chalcopyrite ZnSiSb<sub>2</sub> | r²SCAN+rVV10 | Zn c-axis RMS displacement at 298 K 0.117 angstrom | root mean square atomic displacement (Zn, ⊥ c, 298 K) 0.116 angstrom | Si c-axis RMS displacement at 298 K 0.095 angstrom | root mean square atomic displacement (Si, ⊥ c, 298 K) 0.099 angstrom | Sb c-axis RMS displacement at 298 K 0.098 angstrom | root mean square atomic displacement (Sb, ⊥ c, 298 K) 0.098 angstrom
Ga3AlO6 (space group R-3) | DFT (r2SCAN) | Ga c-axis RMS displacement at 298 K 0.060 angstrom | root mean square atomic displacement (Ga, ⊥ c, 298 K) 0.057 angstrom | Al c-axis RMS displacement at 298 K 0.061 angstrom | root mean square atomic displacement (Al, ⊥ c, 298 K) 0.058 angstrom | O c-axis RMS displacement at 298 K 0.066 angstrom | root mean square atomic displacement (O, ⊥ c, 298 K) 0.061 angstrom
InTa<sub>7</sub>O<sub>19</sub> (space group P-6c2) | DFT (r2SCAN) | In c-axis RMS displacement at 298 K 0.106 angstrom | root mean square atomic displacement (In, ⊥ c, 298 K) 0.084 angstrom | Ta c-axis RMS displacement at 298 K 0.062 angstrom | root mean square atomic displacement (Ta, ⊥ c, 298 K) 0.064 angstrom | O c-axis RMS displacement at 298 K 0.092 angstrom | root mean square atomic displacement (O, ⊥ c, 298 K) 0.085 angstrom
SrGaGeH (space group P3m1) | DFT (r2SCAN) | H c-axis RMS displacement at 298 K 0.143 angstrom | root mean square atomic displacement (H, ⊥ c, 298 K) 0.157 angstrom
Cs<sub>2</sub>AgI<sub>3</sub> (space group Pnma) | r²SCAN+rVV10 | u<sub>rms</sub>(Cs) along a at 298 K 0.182 angstrom | Cs rms displacement from equilibrium along b, ⟨u_b²⟩^(1/2), at 298 K 0.193 angstrom | Cs c-axis RMS displacement at 298 K 0.188 angstrom | u<sub>rms</sub>(Ag) along a at 298 K 0.203 angstrom | Ag rms displacement from equilibrium along b, ⟨u_b²⟩^(1/2), at 298 K 0.208 angstrom | Ag c-axis RMS displacement at 298 K 0.203 angstrom
Y2Be2GeO7 (space group P-421m) | DFT (r2SCAN) | Y c-axis RMS displacement at 298 K 0.067 angstrom | root mean square atomic displacement (Y, ⊥ c, 298 K) 0.065 angstrom | Be c-axis RMS displacement at 298 K 0.068 angstrom | root mean square atomic displacement (Be, ⊥ c, 298 K) 0.072 angstrom | Ge c-axis RMS displacement at 298 K 0.058 angstrom | root mean square atomic displacement (Ge, ⊥ c, 298 K) 0.056 angstrom
RuIrO<sub>4</sub> (space group Cmmm) | DFT (r2SCAN) | u<sub>rms</sub>(Ru) along a at 298 K 0.045 angstrom | Ru rms displacement from equilibrium along b, ⟨u_b²⟩^(1/2), at 298 K 0.052 angstrom | Ru c-axis RMS displacement at 298 K 0.042 angstrom | u<sub>rms</sub>(Ir) along a at 298 K 0.046 angstrom | Ir rms displacement from equilibrium along b, ⟨u_b²⟩^(1/2), at 298 K 0.047 angstrom | Ir c-axis RMS displacement at 298 K 0.039 angstrom